r²SCAN run on Rh6Nb7 (R-3m), (10-17) surface finished: work function = 4.21 eV
r2SCAN+rVV10 run on Sn2Al7GeSiSb7 (P3m1) finished: lattice thermal conductivity in its best direction at 300 K by the Boltzmann equation in r2SCAN = 40.37 W/(m K)
r²SCAN run on PtRh2CoLa6 (R3) finished: elastic constant (C11) = 63.0 GPa, elastic constant (C12) = 36.8 GPa, elastic constant (C13) = 34.3 GPa, elastic constant (C33) = 71.3 GPa, elastic constant (C44) = 15.6 GPa, elastic constant (C14) = 0.2 GPa
r2SCAN+D4 run on potassium chloride finished: longitudinal speed of sound = 4.12 km/s, transverse speed of sound = 2.30 km/s, Debye temperature = 235 K [measured: longitudinal speed of sound = 3.933 km/s (rock salt, 295 K, Hill average from single-crystal elastic constants, ultrasonic pulse), transverse speed of sound = 2.178 km/s (NaCl structure, polycrystal, derived from elastic constants and density, VRH average), Debye temperature = 233 K (calorimetric, near 0 K, from T^3 law)]
r²SCAN run on CoRbH3 (P63/mmc) finished: field gradient Vzz (Rb) = 5.34 ×10²¹ V/m², field gradient's asymmetry (Rb) = 0.01, quadrupole coupling size (Rb) = 17.2 MHz, highest NQR line (Rb) = 8.62 MHz, field gradient's asymmetry (Co) = 0.03
r2SCAN+rVV10 run on TiPb15O17 (Pmm2), at T = 300 K finished: frequency below which heat is carried in 100 nm grains (50%) = 45 cm-1, frequency below which heat is carried in 100 nm grains (90%) = 287 cm-1
r2SCAN with HSE06 band edges run on ZnMgS2 (P-4m2), S vacancy, at the defect's most favorable μ limit (remark: further charges may be stable) finished: formation energy with Fermi level in mid gap = 2.20 eV
r2SCAN+rVV10 run on C15H11NS (Cmc21) finished: shear modulus = 5.6 GPa, Young's modulus = 14.5 GPa, Poisson ratio = 0.30, density = 1.43 g/cm³, hydrostatic bulk modulus = 11.6 GPa, universal anisotropy index = 1.3
r2SCAN+rVV10 run on C7H13N3O3 (P21) finished: bulk modulus = 15 GPa
r2SCAN+rVV10 run on HgIn2I8 (C2/m) finished: energy above hull = 40 meV/atom, cohesive energy = 2.10 eV/atom, density = 5.22 g/cm³, formation energy with spin-orbit coupling = -0.489 eV/atom
DFT-LDA run on Pb3SnGe4 (P3m1) finished: lowest optical phonon at the zone centre (negative if imaginary) = 21.62 cm⁻¹
r2SCAN+D3(BJ) run on Tl2O2ClBr (Pmm2), freestanding sheet, 2 layers thick finished: mean electron effective mass = 0.29 electron masses
r2SCAN+SOC run on TiNbW2N4 (Amm2) finished: volume = 10.1 Å³ per atom
r2SCAN+rVV10 run on BiScO4 (P2/c) finished: density = 7.04 g/cm³, energy above competing phases = 18 meV/atom, cohesive energy = 5.23 eV/atom
r2SCAN+rVV10 run on C15H14BrNO4 (P1) finished: electron density of states mass = 5.7 m_e, effective density of conduction states at 300 K = 3.4e+20 per cm³, distance to the next conduction band = 0.05 eV, hole mass = 7.4 m_e, hole density of states mass = 6.9 m_e, effective density of valence states at 300 K = 4.6e+20 per cm³
HSE run on As2S1.125Se1.875 (P21/c), random mixed crystal finished: calculated band gap = 2.20 eV
r2SCAN+U run on UK2RbF6 (R3) finished: net magnetic moment = 0.30 μB per atom
r²SCAN run on Al5Fe (Pmma) finished: field gradient Vzz (Fe) = 3.08 ×10²¹ V/m², field gradient's asymmetry (Fe) = 0.20
r2SCAN+SOC run on AlV (P21/m) finished: orbital moments (spins along b, V) = -0.015 μB
r2SCAN+rVV10 with HSE06 band edges run on cubic ZnS (110)/AlP (110) heterostructure finished: valence offset (film less substrate) = -0.637 eV, conduction offset (film less substrate) = 0.502 eV
r²SCAN run on CuPd6Ni (P4/mmm) finished: plasma frequency = 5.77 eV, rms Fermi velocity = 4.11 ×10⁵ m/s, lowest plasma frequency = 5.56 eV, highest plasma frequency = 5.88 eV
r2SCAN+rVV10 run on Te2S3 (P1) finished: calculated band gap = 0.64 eV
r²SCAN run on AuBiO3 (Pbcm) finished: mean phonon frequency (Bi) = 94 cm-1, mean phonon frequency (Au) = 152 cm-1, mean phonon frequency (O) = 402 cm-1
r2SCAN+U+rVV10 run on V3(O2)F13 (P21/m) finished: volume = 13.5 Å³ per atom
HSE06+SOC run on Ca2MgBiSb (Cmc21), holes finished: highest power factor over relaxation time (with a coefficient of at least 100 microvolt per K, 300 K) = 1.9 ×10¹⁰ W/(m K² s), highest power factor over relaxation time (with a coefficient of at least 100 microvolt per K, 600 K) = 6.8 ×10¹⁰ W/(m K² s)
PET-MAD-S 1.6 (machine-learned potential) run on MoPt (Pmma), +3% biaxial strain in the (001) plane finished: energy relative to the unstrained cell = 43.95 meV/atom, mean in-plane stress, positive in tension = 14.72 GPa
r²SCAN run on Al2SbO6 (P42/mnm) finished: volume = 9.8 Å³ per atom
DFT-LDA run on Cu3AsSe4 (I-42m) finished: lowest optical phonon at the zone centre (negative if imaginary) = 63.32 cm⁻¹
r²SCAN run on Sr2BN2F (Pnma) finished: highest phonon frequency = 1786 cm-1, mean phonon frequency = 378 cm-1, Debye temperature of the mean phonon frequency = 725 K, widest phonon gap = 638 cm-1, zero point energy = 70.3 meV/atom, isochoric specific heat at 298 K = 0.500 J/(g K)
r²SCAN run on In5RhBa (P4/mmm) finished: interband ε2 (0.5 eV) = 35, interband ε2 (0.75 eV) = 36, interband ε2 (1 eV) = 41, interband ε2 (1.25 eV) = 40, interband ε2 (1.5 eV) = 35, interband ε2 (2 eV) = 20
r2SCAN+U run on Fe2SrO4 (P21/m) finished: net magnetic moment = 0.00 μB per atom
GGA-PBEsol run on zinc-blende titanium carbide finished: shear modulus (Hill average) = 33.91 GPa, Young's modulus (Hill average) = 95.50 GPa, energy relative to the rocksalt structure = 774.3 meV/atom, Poisson's ratio (Hill average) = 0.408, longitudinal speed of sound in a polycrystal = 7.522 km/s [measured: TiC (Fm-3m): shear modulus = 186 GPa (single crystal, 298 K, carbon-deficient, C/Ti 0.91), Young's modulus = 440 GPa, longitudinal speed of sound = 10.03 km/s (298 K); TiC (face centered cubic, Fm-3m): Poisson's ratio = 0.19]